Compound	Space group	Method	Crystallographic density Dx [g/cm^3]	Cohesive energy Ec [eV per atom]
KFeO	I4/mmm	r2SCAN	2.97	3.84